Within PBE, MoV2 (Fd-3m) is found to have a volume of 14.3 Å³/atom.
Within PBE, Heusler ScPd2In (Fm-3m) is found to have a density of 8.66 g/cm³, an energy above competing phases of -87 meV/atom, a cohesive energy of 4.29 eV/atom and a states at Fermi level of 0.52 per eV per atom.
φ-AgIn2 (I4/mcm) was studied in WC, where its density of states within about 0.2 eV of the Fermi level equals 0.391 states/eV per atom.
Within r2SCAN, Rh3Ag (P4/mmm) is found to have a density of states within about 0.2 eV of the Fermi level of 0.980 states/eV per atom, a mean Fermi velocity of 4.085 10⁵ m/s, a shear modulus (Hill average) of 96.55 GPa, a Young's modulus (Hill average) of 250.6 GPa, an elastic constant C11 of 381.9 GPa and an elastic constant C12 of 104.7 GPa.